DFT results

MnCo$_5$Ga$_2$ (space group I4/mmm, #139) | r2SCAN | unit-cell volume (Z = 2): 185.8 Å³
HfZrGa$_2$ (space group I$\bar{4}$m2, #119) | r²SCAN+rVV10 | unit cell volume (16 atoms): 298.3 Å³
LiBaLuS$_3$ (space group C2/m, #12) | r2SCAN | cell volume (24 atoms): 563.8 Å³
Ca$_3$Au$_7$Sn$_3$ (space group P6$_3$/m, #176) | r2SCAN | volume of the conventional unit cell (Z = 2): 566.5 Å³
MgAg$_2$Au (space group Fm$\bar{3}$m, #225) | PET-OMAD-S (machine-learned potential) | volume of the conventional unit cell: 272.0 Å³ | number of formula units Z: 4
Mg$_3$SbAs (space group P6$_3$mc, #186) | r²SCAN+rVV10 | cell volume: 263.4 Å³ | number of atoms in the cell: 10
CaHg2ZnTe4 (space group I-4) | r²SCAN+rVV10 | volume of the conventional unit cell: 560.5 Å³ | number of formula units Z: 2 | volume per atom: 35.03 Å³
SrSbO$_2$Br (space group Cmcm, #63) | r2SCAN | volume of the conventional unit cell (20 atoms): 402.0 Å³
Heusler Co$_2$NbAl (space group Fm$\bar{3}$m, #225) | r2SCAN | cell volume (16 atoms): 209.1 Å³
w-BN | PBEsol | unit cell volume (4 atoms): 23.54 Å³
WB$_2$ (space group R$\bar{3}$m, #166) | r²SCAN+rVV10 | unit cell volume (hexagonal axes, Z = 3): 85.75 Å³
TlPrTe$_2$ (space group R$\bar{3}$m, #166) | r²SCAN+rVV10 | unit-cell volume (hexagonal axes, Z = 3): 436.2 Å³
BaCaIr$_2$N$_2$ (space group P$\bar{4}$m2, #115) | LDA | unit cell volume (6 atoms): 105.7 Å³
Ca2TiSnO6 (space group Pmm2) | SevenNet-l3i5 (machine-learned potential) | unit cell volume: 130.2 Å³ | number of formula units Z: 1
PtPd$_4$Ag$_3$Au (space group Imm2, #44) | r2SCAN | unit cell volume: 287.4 Å³ | number of atoms in the cell: 18
V$_4$O$_5$F$_7$ (space group P1, #1) | r²SCAN+U | cell volume: 197.1 Å³ | number of formula units Z: 1 | volume per atom: 12.32 Å³